Task: estimate the r²SCAN+rVV10 result for orthorhombic Ba2 In1 Se5 Tm1(100) (space group Cmc2_1) (top layer half a plane of Ba2 In1 Se5 Tm1, then Ba2 In1 Se5 Tm1, from the bulk band edges) (remark: 4f levels left out).
Answer: CBM depth below vacuum 3.40 eV

Task: estimate the r²SCAN+D4 result for the (010) surface of Na5InO4 (space group Pmmn) (3.8 Å film).
Answer: CBM depth below vacuum 2.37 eV